Simulation summary

Within r²SCAN+rVV10, bcc Mo(110) on monoclinic ScTaO4(110), lattice match 3 is found to have a minimum atom–atom distance between film and substrate of 2.13 Å and an interface dipole potential step ΔV of 0.825 eV.
aragonite-type NdBO3(101) on SiO2(001) (P41212) was studied in r²SCAN+rVV10, where its minimum atom–atom distance between film and substrate equals 1.69 Å and its interface dipole potential step ΔV equals -5.75 eV.
Pmn21 WTe2(001) on P43212 Y2Ge2O7(100) was studied in r²SCAN+rVV10, where its minimum atom–atom distance between film and substrate equals 2.95 Å and its interface dipole potential step ΔV equals -0.53 eV.
Within r²SCAN+rVV10, hexagonal TaB2(0001) on hexagonal MoS2(0001) is found to have a minimum atom–atom distance between film and substrate of 2.48 Å and an interface dipole potential step ΔV of -0.16 eV.
fcc Pd(100) on cubic ScN(100) was studied in r²SCAN+rVV10, where its minimum atom–atom distance between film and substrate equals 2.13 Å and its interface dipole potential step ΔV equals 1.53 eV.
Im-3m Nb(110) on Cmcm Ta3N5(001) was studied in r²SCAN+rVV10, where its minimum atom–atom distance between film and substrate equals 2.01 Å and its interface dipole potential step ΔV equals 1.53 eV.
Within r²SCAN+rVV10, hexagonal C(0001) on cubic RbAu(110) is found to have a minimum atom–atom distance between film and substrate of 3.40 Å and an interface dipole potential step ΔV of 0.576 eV.
Pm-3m TmIn3(100) on Pbca ZnAs(100) was studied in r²SCAN+rVV10, where its minimum atom–atom distance between film and substrate equals 2.72 Å and its interface dipole potential step ΔV equals -1.22 eV.
tetragonal PaAs2(101) on rhombohedral La2GeI2(0001) was studied in r²SCAN+rVV10, where its minimum atom–atom distance between film and substrate equals 3.75 Å and its interface dipole potential step ΔV equals 0.16 eV.
Within r²SCAN+rVV10, hexagonal Ti(10-10) on rhombohedral AgScO2(01-12) is found to have a minimum atom–atom distance between film and substrate of 1.91 Å and an interface dipole potential step ΔV of 0.724 eV.
Within r²SCAN+rVV10, Pm-3n Mo3Ge(111) on P-3m1 Pr2O2Se(0001) is found to have a minimum atom–atom distance between film and substrate of 2.01 Å and an interface dipole potential step ΔV of 1.20 eV.
cubic C(100) on cubic Cu3TaSe4(100) was studied in r²SCAN+rVV10, where its minimum atom–atom distance between film and substrate equals 1.95 Å.
fcc Al(100) on cubic SrMnO3(100) was studied in r²SCAN+rVV10, where its minimum atom–atom distance between film and substrate equals 1.78 Å and its interface dipole potential step ΔV equals -1.66 eV.
Within r²SCAN+rVV10, P42/mnm MoO2(001) on Fm-3m PbSe(100) is found to have a minimum atom–atom distance between film and substrate of 2.50 Å.
Within r²SCAN+rVV10, B2 TbMg(110) on orthorhombic GeSe(001) is found to have a minimum atom–atom distance between film and substrate of 2.62 Å and an interface dipole potential step ΔV of -1.17 eV.
Fm-3m CoSi2(111) on Fm-3m NaH(100) was studied in r²SCAN+rVV10, where its minimum atom–atom distance between film and substrate equals 1.65 Å and its interface dipole potential step ΔV equals 3.22 eV.